r2SCAN gives NpO2 (Fm-3m) a cell volume V of 160.0 Å³ and a number of atoms in the cell of 12.

LDA predicts that cubic YAg$_2$ (Fd-3m) has a cell volume V of 476.1 Å³ and a number of formula units Z of 8.

r2SCAN gives orthorhombic ReAcLi$_2$N$_4$ (Pmn2$_1$) a cell volume V of 219.4 Å³ and a number of formula units Z of 2.

r2SCAN predicts that orthorhombic MoTa$_2$N$_5$ (Pnn2) has a cell volume V of 401.6 Å³ and a number of formula units Z of 4.

PBEsol gives monoclinic GaAl$_2$In$_5$P$_3$Sb$_5$ (Pm) a cell volume V of 461.1 Å³, a number of formula units Z of 1 and a volume per atom of 28.82 Å³.

PBEsol predicts that TlPbBr3 (Pnma) has a cell volume V of 640.6 Å³, a number of atoms in the cell of 20 and a volume per atom of 32.03 Å³.

r2SCAN predicts that tetragonal IrPt$_5$O$_8$ (P-4m2) has a cell volume V (Z = 1) of 174.7 Å³ and a volume per atom of 12.48 Å³.

r2SCAN gives tetragonal ZnPd$_7$Sr$_2$P$_3$ (I-4m2) a cell volume V of 454.5 Å³ and a number of atoms in the cell of 26.